Compound; Symmetry; Method; Plasma frequency [eV]; r.m.s. Fermi speed [×10⁵ m/s]; Figure of merit ρ_0λ [×10⁻¹⁶ Ω m²]; Lowest Drude plasma frequency [eV]; Largest intraband plasma frequency [eV]; Figure of merit ρλ along the optimal transport axis [×10⁻¹⁶ Ω m²]
monoclinic Rh2SiSb; P2_1/m, no. 11; r2SCAN meta-GGA; 3.79; 7.24; 25.4; 2.51; 5.05; 14.7